monoclinic HfTiSnSe5S (Cm, No. 8) was studied in HSE06+D3, where its mass per unit volume equals 5.765 g/cc, its mean nearest-neighbour distance equals 2.559 angstrom, its a equals 14.18 angstrom, its unit cell dimension b equals 3.675 angstrom, its cell length c equals 8.933 angstrom and its conventional unit-cell parameter β equals 107.2 deg.
Within r2SCAN+rVV10, orthorhombic Cs2CdGeS4 (Pca2_1, No. 29) is found to have a mass per unit volume of 4.06 g/cc, an energy relative to the most stable decomposition products of 31 meV/atom and a cohesive energy per atom of 3.44 eV per atom.
amorphous Co38Ni33B29 was studied in r2SCAN (remark: a learned potential made the glass), where its dens. equals 8.10 g/cc.
tetragonal NdIr2Zn9 (I4_1/amd, No. 141) was studied in r2SCAN, where its mass per unit volume equals 9.84 g/cc, its energy relative to the most stable decomposition products equals -1 meV/atom and its total density of states (TDOS) at E_F equals 0.41 per eV per atom.
amorphous Co68Zr17B15 was studied in r2SCAN (remark: a learned potential made the glass), where its mass density ρ_m equals 8.005 g/cc and its formation energy relative to the pure elements equals -0.083 eV per atom.
rhombohedral Ca2HfN2 (R-3m, No. 166) was studied in r2SCAN+rVV10, where its mass per unit volume equals 5.65 g/cc, its energy relative to the most stable decomposition products equals 88 meV/atom, its cohesive energy per atom equals 5.57 eV per atom and its total density of states (TDOS) at E_F equals 0.31 per eV per atom.
Within rev-vdW-DF2, rhombohedral Hf3Te7 (R-3, No. 148) (no spin) is found to have a mass per unit volume of 7.53 g/cc and a total density of states (TDOS) at E_F of 0.533 per eV per atom.
tetragonal PdNi2Cd (P4/mmm, No. 123) was studied in PBEsol, where its mass per unit volume equals 10.33 g/cc, its mean nearest-neighbour distance equals 2.662 angstrom, its a equals 3.814 angstrom, its cell length c equals 3.713 angstrom and its mean distance between the cadmium site and the 12 closest atoms equals 2.673 angstrom.
Within r2SCAN+rVV10, monoclinic Hg3ZrTe2Cl6 (P2_1/c, No. 14) is found to have a mass per unit volume of 5.53 g/cc, an energy relative to the most stable decomposition products of -44 meV/atom and a cohesive energy per atom of 3.02 eV per atom.
Within PBEsol, triclinic Na2CdZn3AlGaS8 (P1, No. 1) is found to have a mass per unit volume of 3.384 g/cc, a mean nearest-neighbour distance of 2.340 angstrom, an a of 6.401 angstrom, a unit cell dimension b of 6.681 angstrom, a cell length c of 8.121 angstrom and a mean distance between the sodium site and the 4 closest atoms of 2.674 angstrom.
Co3F10 (P1) was studied in r2SCAN+U, where its mass per unit volume equals 3.90 g/cc, its energy relative to the most stable decomposition products equals 43 meV/atom and its total density of states (TDOS) at E_F equals 0.14 per eV per atom.
MgBeO2 (Pmn21) was studied in r2SCAN, where its mass per unit volume equals 3.34 g/cc, its energy relative to the most stable decomposition products equals 40 meV/atom and its cohesive energy per atom equals 5.73 eV per atom.
tetragonal CdNiPtO4 (P4_122, No. 91) was studied in r2SCAN+U, where its mass per unit volume equals 8.43 g/cc and its energy relative to the most stable decomposition products equals -11 meV/atom.
monoclinic Ti3Se4 (C2/m, No. 12) was studied in r2SCAN, where its mass per unit volume equals 5.41 g/cc, its energy relative to the most stable decomposition products equals 11 meV/atom, its cohesive energy per atom equals 4.81 eV per atom and its total density of states (TDOS) at E_F equals 0.41 per eV per atom.
monoclinic CrTe2 (C2/m, No. 12) was studied in rev-vdW-DF2, where its mass per unit volume equals 6.748 g/cc, its mean nearest-neighbour distance equals 2.683 angstrom, its a equals 6.565 angstrom, its unit cell dimension b equals 3.795 angstrom, its cell length c equals 6.069 angstrom and its conventional unit-cell parameter β equals 90.17 deg.
orthorhombic Li2Si2O5 (Pbcn, No. 60) was studied in r2SCAN, where its mass per unit volume equals 2.51 g/cc, its energy relative to the most stable decomposition products equals 2 meV/atom and its cohesive energy per atom equals 5.80 eV per atom. As measured, Li2Si2O5 (phase not stated) has a density of 2.45 g/cm³ (single crystal).
Within r2SCAN+rVV10, amorphous Nb2O5-TiO2-TeO2 (21.2 mol% Nb2O5 and 8.5 mol% TiO2, balance TeO2) (remark: a learned potential made the glass) is found to have a dens. of 5.15 g/cc.
Within r2SCAN+rVV10, monoclinic Nb2VS6 (C2/m, No. 12) is found to have a mass per unit volume of 3.98 g/cc.
tetragonal La2MgAu3Ge4 (P-4m2, No. 115) was studied in r2SCAN, where its mass per unit volume equals 9.24 g/cc.
monoclinic Cu2CdSnSe3S (Cm, No. 8) was studied in r2SCAN+rVV10, where its mass per unit volume equals 5.58 g/cc, its energy relative to the most stable decomposition products equals 15 meV/atom and its cohesive energy per atom equals 3.47 eV per atom.
Within r2SCAN+U, monoclinic In2CrO3 (P2_1/c, No. 14) is found to have a mass per unit volume of 5.93 g/cc, an energy relative to the most stable decomposition products of 85 meV/atom and a total density of states (TDOS) at E_F of 0.03 per eV per atom.
RbCdAs (P4/nmm) was studied in PBEsol, where its mass per unit volume equals 5.265 g/cc, its mean nearest-neighbour distance equals 3.022 angstrom, its a equals 4.578 angstrom, its cell length c equals 8.211 angstrom and its mean distance between the rubidium site and the 9 closest atoms equals 3.584 angstrom.
rhombohedral BaSr2V2O8 (R-3m, No. 166) was studied in r2SCAN+rVV10, where its mass per unit volume equals 4.84 g/cc, its energy relative to the most stable decomposition products equals -1 meV/atom and its cohesive energy per atom equals 6.15 eV per atom.
tetragonal Ta4Mo3 (I4/mmm, No. 139) was studied in r2SCAN, where its mass per unit volume equals 14.3 g/cc.
Within r2SCAN+rVV10, amorphous Y2O3/P2O5-doped SiO2 (6 mol% Y2O3 and 3.8 mol% P2O5) (remark: a learned potential made the glass) is found to have a mass density ρ_m of 2.512 g/cc, a Young's modulus of 62.646 GPa, an avg. CN of cations of 4.169, a mean bond length of 1.704 angstrom and a formation energy relative to the pure elements of -3.006 eV per atom.
Within r2SCAN+rVV10, monoclinic IrTeF7 (P2_1/m, No. 11) is found to have a mass per unit volume of 5.21 g/cc, an energy relative to the most stable decomposition products of 82 meV/atom and a cohesive energy per atom of 3.69 eV per atom.
amorphous Sb49Te40Si11 was studied in r2SCAN+rVV10 (remark: a learned potential made the glass), where its mass density ρ_m equals 5.620 g/cc, its Young's modulus equals 24.604 GPa, its average coordination number equals 2.850, its mean bond length equals 2.802 angstrom and its formation energy relative to the pure elements equals 0.062 eV per atom.
Within optB86b-vdW, As2TeSe2 (R-3m) is found to have a mass per unit volume of 5.89 g/cc and an energy relative to the most stable decomposition products of 46 meV/atom.
monoclinic ordered Hf2.5Zr0.5C2 (C2/m, No. 12) was studied in r2SCAN, where its mass per unit volume equals 11.41 g/cc, its energy relative to the most stable decomposition products equals 78 meV/atom, its cohesive energy per atom equals 7.68 eV per atom and its total density of states (TDOS) at E_F equals 0.59 per eV per atom.
rhombohedral NbMoC2 (R-3m, No. 166) was studied in r2SCAN, where its mass per unit volume equals 8.25 g/cc, its energy relative to the most stable decomposition products equals 89 meV/atom, its cohesive energy per atom equals 7.13 eV per atom and its total density of states (TDOS) at E_F equals 0.31 per eV per atom.
CaSn4Te5 (Imm2) was studied in r2SCAN+rVV10, where its mass per unit volume equals 5.99 g/cc, its energy relative to the most stable decomposition products equals 10 meV/atom and its cohesive energy per atom equals 3.46 eV per atom.
Within r2SCAN, tetragonal Mg2CdAs2 (P4_2/nmc, No. 137) (no spin) is found to have a mass per unit volume of 4.27 g/cc and a cohesive energy per atom of 2.63 eV per atom.